When the Sc-Ga-Bi compound Sc5Ga2Bi2 (Cmce, #64) is calculated with DFT (r2SCAN), the net magnetization is 0.10 μ_B/atom. We ran DFT (r2SCAN) on the La-Fe-Ru compound La3Fe2Ru4 (P-1, #2) and found that its net magnetization is 0.00 μ_B/atom. When YCrF6 (R-3) is calculated with DFT (r2SCAN) (remark: the magnetic order is undecided), the net magnetization is 0.00 μ_B/atom. We ran DFT (r2SCAN) on the Mg-Ga compound Mg7Ga4 (P-6m2, #187) and found that its net magnetization is 0.00 μ_B/atom. We ran DFT (r2SCAN) on strontium aluminum tin oxide (Sr3Al2SnO9) (P-3m1, #164) and found that its net magnetization is 0.13 μ_B/atom. When Cu5InSi2Se8 (C2, #5) is calculated with r2SCANh, the net magnetization is 0.00 μ_B/atom. We ran DFT (r2SCAN) on manganese cobalt silicide (Mn2CoSi3) (P21, #4) (remark: the magnetic order is undecided) and found that its net magnetization is 0.00 μ_B/atom. We ran DFT (r2SCAN) on the Ti-Pd-Al compound Ti3PdAl2 (Cmmm, #65) and found that its net magnetization is 0.00 μ_B/atom. We ran DFT (r2SCAN) on YNi2Sb (P63/mmc) and found that its net magnetization is 0.09 μ_B/atom. We ran v2-sregTM on barium erbium nickel oxide (BaEr2NiO5) (Immm, #71) and found that its net magnetization is 0.87 μ_B/atom. When the Ti-Fe-Ir compound TiFe4Ir (F-43m, #216) (spins tetrahedral) is calculated with DFT (PBEsol), the net magnetization is 0.00 μ_B/atom. We ran mBEEF on cadmium iron silicide (Cd2Fe3Si) (R-3m, #166) (+1.6% biaxial strain in the (0001) plane) and found that its net magnetization is 1.25 μ_B/atom.